First-principles data

r²SCAN gives Rb2K2V2O7 (space group #12) a unit-cell volume (26 atoms) of 470.6 Å³.

r²SCAN gives Mg3In5 (space group #139) a unit-cell volume of 376.5 Å³, a number of atoms in the cell of 16 and a volume per atom of 23.53 Å³.

r2SCAN+rVV10 predicts that BaGe2Cl6 (space group P-3) has a unit-cell volume (Z = 1) of 258.6 Å³.

r2SCAN+D4 predicts that ordered Mg0.75Zn0.25O (space group #123) has a unit-cell volume (8 atoms) of 74.68 Å³ and a volume per atom of 9.335 Å³.

SevenNet-l3i5 (machine-learned potential) predicts that W3Ti (space group #40) has a unit-cell volume of 258.0 Å³, a number of atoms in the cell of 16 and a volume per atom of 16.12 Å³.

r²SCAN predicts that CaPdGa3 (space group #63) has a unit-cell volume (20 atoms) of 379.8 Å³.

r2SCAN+rVV10 predicts that Ti4Cr (space group #87) has a unit-cell volume (10 atoms) of 158.5 Å³.

PBEsol gives MgRhGe (space group P4/nmm) a unit-cell volume (6 atoms) of 100.7 Å³.

r2SCAN+rVV10 predicts that RbNaHfCl6 (space group #163) has a unit-cell volume of 557.1 Å³ and a number of atoms in the cell of 18.

PBEsol gives AgCu2Sn (space group #38) a unit-cell volume (16 atoms) of 246.7 Å³ and a volume per atom of 15.42 Å³.

r²SCAN gives Pt2ZrF8 (space group I422) a unit-cell volume (22 atoms) of 299.6 Å³ and a volume per atom of 13.62 Å³.

SCAN+rVV10 gives Mg2ScNbO6 (space group #225) a unit-cell volume of 496.7 Å³ and a number of atoms in the cell of 40.

MACE-MPA-0 (machine-learned potential) predicts that ZnTiIrGa (space group #216) has a unit-cell volume of 235.2 Å³ and a number of atoms in the cell of 16.

PBE predicts that Co3Cu7Sb3 (space group #173) has a unit-cell volume (26 atoms) of 360.4 Å³.

PBEsol predicts that SrGa2Te4 (space group #66) has a unit-cell volume of 892.4 Å³ and a number of formula units Z of 4.

r²SCAN predicts that Sc8IrAg2 (space group #12) has a unit-cell volume (Z = 2) of 472.6 Å³.

r2SCAN0 gives DyTiSbO6 (space group #149) a unit-cell volume of 110.2 Å³ and a number of formula units Z of 1.

r²SCAN predicts that Nb5Rh4Cu (space group #123) has a unit-cell volume of 154.9 Å³, a number of formula units Z of 1 and a volume per atom of 15.49 Å³.

LAK gives ErSi (space group Cmcm) a unit-cell volume of 169.0 Å³ and a number of atoms in the cell of 8.

SevenNet-l3i5 (machine-learned potential) gives 4H-zinc monosulfide (space group #186) a unit-cell volume (Z = 4) of 162.0 Å³.

r²SCAN gives CuAu3Ag2Sn2 (space group #224) a unit-cell volume (16 atoms) of 296.0 Å³.

HSE06 predicts that SrZrRh2 (space group P4/mmm) has a unit-cell volume (4 atoms) of 80.74 Å³.

PET-OMAD-S (machine-learned potential) gives CaAl2As2 (space group #166) a unit-cell volume (hexagonal axes) of 343.5 Å³ and a number of formula units Z of 3.

PBEsol gives IrCo2Si6 (space group #164) a unit-cell volume (Z = 1) of 120.5 Å³.